{"compound": "rutile TaO2", "method": "DFT (PBE)", "cell volume V (6 atoms) [Å³]": 71.88}
{"compound": "In2SeS", "space_group": "R3m", "method": "PBE+D3(BJ)", "cell volume V (hexagonal axes) [Å³]": 332.4, "number of atoms in the cell": 12}
{"compound": "C20H14Cl6Hg3N4", "space_group": "P-1", "method": "r²SCAN+rVV10", "cell volume V [Å³]": 622.8, "number of formula units Z": 1, "volume per atom [Å³]": 13.25}
{"compound": "Ta2SrO6", "space_group": "C2/c", "method": "r²SCAN+rVV10", "cell volume V [Å³]": 458.3, "number of atoms in the cell": 36}